Computed values

When Rb2Mg3HgF12 [R-3m] is calculated with HSE06, the calculated E_g is 1.69 eV.

When GaHf2C [R-3m, no. 166] ([11-20] axis strained uniaxially by +1.5%) is calculated with r2SCAN (remark: without LO-TO splitting), the maximum zone-center phonon frequency (no LO-TO splitting) is 594 cm⁻¹.

We ran r2SCAN on HfTiO4 [P2/c] (at 600 K) and found that its cubic anharmonicity of the forces at classical thermal amplitudes as a percentage of the harmonic term is 18, its % of heat-carrying phonon scattering from 4ph processes is 11 and its coherence contribution to lattice thermal conductivity in percent is 28.

When Au6MgCa5 [Immm, no. 71] is calculated with r2SCAN, the absorptive part of the interband relative permittivity at 0.5 eV is 75, the absorptive part of the interband relative permittivity at 0.75 eV is 36, the absorptive part of the interband relative permittivity at 1 eV is 17, the absorptive part of the interband relative permittivity at 1.25 eV is 9.7, the absorptive part of the interband relative permittivity at 1.5 eV is 7.2 and the absorptive part of the interband relative permittivity at 2 eV is 6.4.

We ran r2SCAN on BaSrCu3AmO6 [P4mm] and found that its volume per atom is 14.5 Å³/atom.

We ran r²SCAN + spin-orbit coupling on V6MnNi [Pm-3] and found that its orbital contribution to the V magnetic moment with spins oriented along the a axis is -0.004 μ_B, its orbital contribution to the Mn magnetic moment with spins oriented along the a axis is 0.003 μ_B and its orbital contribution to the Ni magnetic moment with spins oriented along the a axis is 0.004 μ_B.

When Ta2NdRbO6 [P1, no. 1] is calculated with r2SCAN, the ρ_calc is 7.32 g/cc, the decomposition energy (negative if stable) is 86 meV per atom and the total density of states (TDOS) at E_F is 0.08 per eV per atom.

When HfNa2F6 [P-31m, no. 162] is calculated with r2SCAN, the ρ_calc is 4.56 g/cc, the decomposition energy (negative if stable) is 11 meV per atom and the E_coh per atom is 5.18 eV/atom.

We ran r²SCAN with HSE06 band edges on Vac_In in In5Bi3S12 [C2/m, no. 12] (Wyckoff 2c, x = 0, y = 0, z = 0.5) (remark: further charges may be stable) and found that its (3−/+) level relative to the valence band maximum is 0.68 eV and its (3−/+) level's depth below the conduction band minimum is 1.40 eV.

We ran r²SCAN+rVV10 on MnMoSe4 [P-6m2] and found that its phonon free energy at 50 K is 35 meV per atom, its phonon free energy at 100 K is 31 meV per atom, its phonon free energy at 200 K is 14 meV per atom, its phonon free energy at 298 K is -13 meV per atom, its phonon free energy at 600 K is -139 meV per atom and its phonon free energy at 1000 K is -365 meV per atom.

We ran r2SCAN on Ta4Sr3O12 [Im-3, no. 204] and found that its relative increase in electrical resistivity with temperature at 300 K is 0.49 % per K, its electrical resistivity at 77 K is 0.99 μΩ cm, its electrical resistivity ρ at 300 K of a 8 nm wire oriented along the most favourable of the three axes is 30 μΩ cm, its current-weighted electron mean free path at 300 K is 16 nm, its Drude relaxation time at 300 K is 24 fs and its electronic thermal conductivity from the Wiedemann–Franz law at 300 K is 52 W/m-K.

We ran r2SCAN on Mo3Lu2O12 [C2/c, no. 15] and found that its volume per atom is 12.9 Å³/atom.

We ran r²SCAN + spin-orbit coupling on ordered ZnSe0.8S0.2 [P3m1, no. 156] and found that its undoped Seebeck coefficient at 900 K is -776 μV/K.

When Ga5CuPtSr [Imm2, no. 44] is calculated with r2SCAN, the shortest Cu–Ga bond length is 2.33 angstrom, the shortest Pt–Ga bond length is 2.43 angstrom and the shortest Sr–Cu bond length is 3.25 angstrom.

When Ir3Mn [Cmmm, no. 65] is calculated with r²SCAN + spin-orbit coupling, the MAE per unit volume is 3.54 MJ/m³ and the magnetic anisotropy energy (MAE) is 1.2 meV per magnetic atom.

We ran GW (G₀W₀@r²SCAN) on Te2Se [R3m] (+1.2% biaxial strain in the (0001) plane) and found that its calculated direct band gap is 0.934 eV.